Computed values

PET-OMat-S+D3(BJ) (machine-learned potential) run on 4H-S2Sn finished: conventional cell volume = 136.0 Å³, number of formula units Z = 2
r²SCAN+rVV10 run on HgZn2S3 (Cmc21) finished: conventional cell volume (24 atoms) = 508.3 Å³